Calculated properties

r²SCAN gives Ba2 O6 Po1 Ti1 (No. 225) a volume per atom of 15 Å3/atom.